Simulation summary

LDA gives CuNi3Al4 in Cmmm a unit cell volume of 186.7 Å³ and a number of formula units Z of 2.

r²SCAN gives triclinic Cd4Hg4TeS7 in P1 a unit cell volume of 429.9 Å³ and a number of formula units Z of 1.

r²SCAN gives tetragonal CaGe2Ir2 in I4/mmm a unit cell volume (Z = 2) of 185.1 Å³ and a volume per atom of 18.51 Å³.

PET-OMAD-S (machine-learned potential) gives Cu3SbSe4 in I-42m a unit cell volume of 353.9 Å³, a number of formula units Z of 2 and a volume per atom of 22.12 Å³.

PBEsol predicts that ZrTi3Re8 in P3m1 has a unit cell volume (12 atoms) of 194.5 Å³.

r²SCAN predicts that orthorhombic Cs4Ag2TaNbSe8 in F222 has a unit cell volume of 2318 Å³, a number of formula units Z of 4 and a volume per atom of 36.22 Å³.

r2SCAN+rVV10 predicts that orthorhombic Ba3Sb2F in Cmcm has a unit cell volume (Z = 4) of 824.4 Å³.

PBEsol gives trigonal Ti5W4 in P-3m1 a unit cell volume of 141.9 Å³, a number of formula units Z of 1 and a volume per atom of 15.77 Å³.

r²SCAN predicts that rhombohedral TiNiSi4 in R-3m has a unit cell volume (hexagonal axes, 18 atoms) of 263.0 Å³ and a volume per atom of 14.61 Å³.

r2SCAN+rVV10 predicts that trigonal ordered GaSe0.5S0.5 in P-3m1 has a unit cell volume of 184.4 Å³ and a number of atoms in the cell of 8.

SevenNet-l3i5 (machine-learned potential) predicts that monoclinic BaCaHf2O6 in Pm has a unit cell volume of 144.8 Å³ and a number of formula units Z of 1.

r2SCAN+rVV10 predicts that rhombohedral YBr in R-3m has a unit cell volume (hexagonal axes, Z = 6) of 363.6 Å³.

r²SCAN predicts that tetragonal Zr2Nb2Zn in I4/mmm has a unit cell volume (Z = 2) of 192.2 Å³ and a volume per atom of 19.22 Å³.

PBE+D3(BJ) predicts that monoclinic PdTiMoS6 in Cm has a unit cell volume of 314.9 Å³, a number of formula units Z of 2 and a volume per atom of 17.50 Å³.

r2SCAN+rVV10 predicts that rhombohedral Ge4Te3Se in R3m has a unit cell volume (hexagonal axes) of 633.6 Å³ and a number of formula units Z of 3.

PBEsol gives tetragonal MgZrSb in I4/mmm a unit cell volume (Z = 4) of 274.0 Å³.